Simulation summary

1. Na2MnBr2Cl2 (Cmmm, #65): r²SCAN+U+rVV10 V_zz(Na) 0.28 ×10²¹ V/m², EFG asymmetry (Na) 0.60, size of the Na NMR quadrupolar coupling C_Q 0.706 MHz, frequency of the uppermost Na NQR line 0.373 MHz, V_zz(Mn) -0.55 ×10²¹ V/m², EFG asymmetry (Mn) 0.64